Simulation summary

MgRhP (magnesium rhodium phosphide) (P63/mmc, hexagonal)
functional: r2SCAN+rVV10
density: 5.33 g/cc
E_hull (compound itself excluded from the hull): 233 meV atom⁻¹
cohesive energy: 4.32 eV per atom
electronic DOS g(E_F): 0.54 per eV per atom

non-crystalline In2O3-ZnO (molar ratio 78.6:21.4)
functional: r2SCAN+rVV10
remark: a learned potential made the glass
density: 6.822 g/cc
elastic modulus (E): 108.160 GPa
average cation CN: 5.496
bond length (mean): 2.148 Å
formation energy per atom: -1.747 eV per atom

CuGaTeSe (Cc)
functional: r2SCAN
density: 5.77 g/cc
E_hull (compound itself excluded from the hull): 14 meV atom⁻¹
cohesive energy: 3.33 eV per atom

CsBiO2 (cesium bismuth oxide) (C2/c, monoclinic)
functional: r2SCAN
density: 6.32 g/cc
E_hull (compound itself excluded from the hull): -16 meV atom⁻¹
cohesive energy: 3.62 eV per atom

C6H15NO4 (C2, monoclinic)
functional: r2SCAN+rVV10
remark: elastically unstable
density: 1.35 g/cc

Ti-Cd-Au compound Ti2CdAu (P21/m, monoclinic), 2 + 2 superlattice
functional: r2SCAN
density: 9.562 g/cc
mean nearest-neighbour (NN) spacing: 2.772 Å
a: 6.359 Å
cell length b: 3.333 Å
c-axis length: 6.638 Å
lattice parameter β (conventional cell): 90.22 degrees

Zr-Mo-Co compound Zr2Mo3Co (P63/mmc, hexagonal)
functional: r2SCAN
density: 8.52 g/cc
E_hull (compound itself excluded from the hull): 76 meV atom⁻¹
cohesive energy: 5.59 eV per atom
electronic DOS g(E_F): 0.81 per eV per atom

non-crystalline As24Te76 (at.%)
functional: r2SCAN+rVV10
density: 5.53 g/cc

CuGaO (C2/m)
functional: r2SCAN
density: 7.21 g/cc
E_hull (compound itself excluded from the hull): 45 meV atom⁻¹
cohesive energy: 4.35 eV per atom
electronic DOS g(E_F): 0.13 per eV per atom

MnPdPt (Pm)
functional: r2SCAN
density: 13.30 g/cc
E_hull (compound itself excluded from the hull): 21 meV atom⁻¹
cohesive energy: 4.85 eV per atom
electronic DOS g(E_F): 0.51 per eV per atom

Cs2HgPbS4 (cesium mercury lead sulfide) (C2, monoclinic)
functional: r2SCAN
density: 4.957 g/cc
mean nearest-neighbour (NN) spacing: 2.700 Å
a: 10.80 Å
cell length b: 8.864 Å
c-axis length: 7.580 Å
lattice parameter β (conventional cell): 132.2 degrees

NbGe3 (P-1)
functional: r2SCAN
density: 7.15 g/cc
E_hull (compound itself excluded from the hull): 93 meV atom⁻¹
cohesive energy: 4.67 eV per atom
electronic DOS g(E_F): 0.33 per eV per atom

Ni-Mn-Al compound Ni2MnAl (I4/mmm, tetragonal)
functional: r2SCAN
density: 6.90 g/cc

YC (C2/m)
functional: optB86b-vdW
density: 4.71 g/cc
E_hull (compound itself excluded from the hull): 89 meV atom⁻¹
electronic DOS g(E_F): 0.66 per eV per atom

amorphous Zr43Si31Ta26 oxide
functional: r2SCAN+rVV10
remark: a learned potential made the glass
density: 5.196 g/cc
elastic modulus (E): 97.864 GPa
average cation CN: 5.435
bond length (mean): 1.968 Å
formation energy per atom: -3.241 eV per atom

ZrAlSi (Cmcm)
functional: r2SCAN
density: 4.62 g/cc
E_hull (compound itself excluded from the hull): 105 meV atom⁻¹
electronic DOS g(E_F): 0.42 per eV per atom

Sr8Cd2In2Sn3Si (Fmm2)
functional: r2SCAN
density: 4.607 g/cc
mean nearest-neighbour (NN) spacing: 3.166 Å
a: 9.308 Å
cell length b: 9.732 Å
c-axis length: 24.50 Å
Si–neighbour distance averaged over the 2 closest atoms: 2.763 Å

amorphous Hf83La12Al5 oxide
functional: r2SCAN+rVV10
remark: a learned potential made the glass
density: 8.805 g/cc
elastic modulus (E): 139.643 GPa
average cation CN: 6.466
bond length (mean): 2.156 Å
formation energy per atom: -3.726 eV per atom

Cu-Ir-Hg compound Cu2IrHg (P4/mmm, tetragonal)
functional: r2SCAN
density: 15.14 g/cc
mean nearest-neighbour (NN) spacing: 2.691 Å
a: 3.948 Å
c-axis length: 3.659 Å
average of the 12 shortest interatomic distances from the Hg site: 2.725 Å

V72Ge23AsN24 (Fmm2), no spin
functional: r2SCAN
density: 6.77 g/cc
cohesive energy: 5.34 eV per atom
electronic DOS g(E_F): 0.623 per eV per atom

Ta2CoB2 (tantalum cobalt boride) (P4/mbm, tetragonal)
functional: PBEsol
density: 13.44 g/cc
E_hull (compound itself excluded from the hull): 61 meV atom⁻¹
electronic DOS g(E_F): 0.44 per eV per atom

non-crystalline Si0.84Al0.16O1.65N0.18
functional: r2SCAN+rVV10
remark: a learned potential made the glass
density: 2.385 g/cc
elastic modulus (E): 84.928 GPa
average cation CN: 4.005
bond length (mean): 1.657 Å
formation energy per atom: -2.755 eV per atom

Sc2SeS2 (C2/m)
functional: r2SCAN+rVV10
density: 3.53 g/cc
E_hull (compound itself excluded from the hull): 4 meV atom⁻¹
cohesive energy: 5.59 eV per atom

Ag2HfS3 (silver hafnium sulfide) (C2/m, monoclinic)
functional: r2SCAN
density: 6.81 g/cc

Ni-Pd-Cu compound NiPd6Cu (P4/mmm, tetragonal)
functional: r2SCAN
density: 11.2 g/cc

Ne (Im-3m), at 2 GPa
functional: HSE06+D3
density: 2.213 g/cc
observed: Ne (fcc, Fm-3m) at ambient pressure: density = 1.51 g/cm³

Na3Mn2P3 (sodium manganese phosphide) (P21/c, monoclinic)
functional: r2SCAN
density: 2.91 g/cc
E_hull (compound itself excluded from the hull): 16 meV atom⁻¹
cohesive energy: 3.13 eV per atom

Sr2RuNbO6 (strontium ruthenium niobium oxide) (I4/m, tetragonal)
functional: r2SCAN
density: 6.15 g/cc
E_hull (compound itself excluded from the hull): 7 meV atom⁻¹
cohesive energy: 6.01 eV per atom
electronic DOS g(E_F): 0.33 per eV per atom

beta-Ag2Te
functional: r2SCAN
density: 8.24 g/cc
E_hull (compound itself excluded from the hull): 9 meV atom⁻¹
cohesive energy: 2.76 eV per atom
electronic DOS g(E_F): 0.01 per eV per atom
observed: density = 8.5 g/cm³ (hessite), cohesive energy = 2.82 eV per atom (heats of formation)

In7N2P4As (R3m, rhombohedral)
functional: r2SCAN
density: 5.303 g/cc
mean nearest-neighbour (NN) spacing: 2.398 Å
a: 4.014 Å
c-axis length: 69.38 Å
avg. 1NN shell distance (In site): 2.460 Å

Dy2MgTiO6 (dysprosium magnesium titanium oxide) (P21/c, monoclinic)
functional: HSE06
density: 7.31 g/cc
E_hull (compound itself excluded from the hull): 10 meV atom⁻¹

V2Mo3O14 (vanadium molybdenum oxide) (Pna21, orthorhombic)
functional: r2SCAN+U
density: 3.79 g/cc
E_hull (compound itself excluded from the hull): 26 meV atom⁻¹